DFT results

| Compound | Space group | Method | Remark | Result |
|---|---|---|---|---|
| cementite-type Ni<sub>3</sub>C | - | PBEsol | - | unit cell volume (Z = 4) 143.5 Å³ |
| orthorhombic Na<sub>2</sub>PdClBr<sub>3</sub> | Amm2 | r2SCAN+SOC | - | volume of the conventional unit cell (Z = 2) 378.9 Å³; volume per atom 27.07 Å³ |
| rock-salt CdTe | Fm-3m | rSCAN | - | volume of the unit cell 224.1 Å³; number of atoms in the cell 8 |
| rhombohedral Ta<sub>2</sub>NbVC<sub>3</sub> | R3m | MACE-MPA-0 (machine-learned potential) | - | conventional cell volume (hexagonal axes) 246.9 Å³; number of formula units Z 3 |
| monoclinic La<sub>4</sub>Ti<sub>3</sub>O<sub>12</sub> | P2<sub>1</sub>/c | r2SCANh | - | unit cell volume (Z = 2) 497.8 Å³ |
| rhombohedral Sc<sub>2</sub>O<sub>3</sub> | R-3c | PBEsol | - | conventional cell volume (hexagonal axes, 30 atoms) 347.2 Å³; volume per atom 11.57 Å³ |
| orthorhombic ordered Na<sub>2</sub>ZnSn<sub>0.5</sub>Ge<sub>0.5</sub> | Pmmn | r2SCAN+rVV10 | - | cell volume 387.8 Å³; number of atoms in the cell 16 |
| LiSnN | P63mc | vdW-DF-cx | - | volume of the conventional unit cell 90.06 Å³; number of atoms in the cell 6; volume per atom 15.01 Å³ |
| monoclinic CuFe<sub>3</sub>(PO<sub>4</sub>)<sub>4</sub> | Pm | r2SCAN+U | - | cell volume V 281.0 Å³; number of atoms in the cell 24 |
| monoclinic MnCrO<sub>4</sub> | P2<sub>1</sub>/c | HSE06 | - | unit cell volume 110.4 Å³; number of formula units Z 2 |
| CdZnO2 | Pmc21 | r2SCAN | - | unit cell volume (16 atoms) 217.9 Å³; volume per atom 13.62 Å³ |
| NaCaNb2O6 | Pmn21 | r2SCAN | - | volume of the conventional unit cell (20 atoms) 239.6 Å³ |
| PtAg8 | I4/mmm | HISS | - | cell volume V (18 atoms) 311.7 Å³; volume per atom 17.32 Å³ |
| ScPt2Ga | P63/mmc | r2SCAN | - | volume of the unit cell 136.5 Å³; number of atoms in the cell 8 |
| tetragonal ordered GeSe<sub>0.5</sub>Te<sub>0.5</sub> | P4/mmm | r2SCAN | - | unit cell volume (4 atoms) 97.86 Å³ |
| trigonal ordered Ba<sub>0.5</sub>Sr<sub>0.5</sub>AgAs | P-3m1 | PBEsol | doubtful: it relaxed to a cell whose proportions differ from the given one's by over 8% | unit cell volume (6 atoms) 151.9 Å³ |
| hexagonal WGe<sub>2</sub> | P6<sub>2</sub>22 | PBEsol | - | cell volume (Z = 3) 134.4 Å³ |
| trigonal MgAl<sub>2</sub>B<sub>2</sub> | P-3m1 | r2SCAN+rVV10 | - | volume of the conventional unit cell 67.25 Å³; number of formula units Z 1 |
| tetragonal Ta<sub>2</sub>Si | I4/mcm | r2SCAN+SOC | - | volume of the unit cell 191.9 Å³; number of formula units Z 4 |
| monoclinic W<sub>3</sub>TeSe<sub>2</sub>S<sub>3</sub> | P2<sub>1</sub> | r2SCAN+rVV10 | - | unit cell volume 368.6 Å³; number of atoms in the cell 18; volume per atom 20.48 Å³ |
| orthorhombic Nb<sub>3</sub>IrB<sub>4</sub> | Pmmm | PBE | - | cell volume V 88.32 Å³; number of formula units Z 1 |
| triclinic YTi<sub>4</sub>N<sub>5</sub> | P-1 | r2SCAN | - | unit-cell volume 209.0 Å³; number of formula units Z 2; volume per atom 10.45 Å³ |
| trigonal ZrSnS<sub>2</sub>Te<sub>2</sub> | P-3m1 | r2SCAN+D3(BJ) | - | unit cell volume 158.3 Å³; number of atoms in the cell 6; volume per atom 26.39 Å³ |
| rhombohedral AuGaNI | R3m | r2SCAN+rVV10 | - | unit cell volume (hexagonal axes, Z = 3) 253.3 Å³ |
| tetragonal NbV<sub>3</sub>Au<sub>4</sub> | I4/mmm | r2SCAN | - | unit-cell volume (Z = 2) 262.2 Å³ |
| hexagonal PbBe<sub>4</sub>TiO<sub>7</sub> | P6<sub>3</sub>mc | r2SCAN | - | unit-cell volume 230.1 Å³; number of atoms in the cell 26; volume per atom 8.850 Å³ |
| Fe2CoPt3Ni2 | R3m | EAM (force field) | - | volume of the conventional unit cell (hexagonal axes, 24 atoms) 301.0 Å³ |
| B2 FeAl | - | PBEsol | - | cell volume V 23.03 Å³; number of formula units Z 1 |
| SbB3O6 | R32 | HSE06 | - | unit cell volume (hexagonal axes, 60 atoms) 858.0 Å³ |
| CrMoN2 | P4/mmm | AM05 | - | unit cell volume (Z = 1) 37.19 Å³ |
| rhombohedral Nd<sub>2</sub>N | R-3m | vdW-DF-cx | - | unit cell volume (hexagonal axes, Z = 3) 211.5 Å³; volume per atom 23.50 Å³ |
| cubic Au<sub>3</sub>Mg | Pm-3m | WC | - | unit cell volume (4 atoms) 68.96 Å³; volume per atom 17.24 Å³ |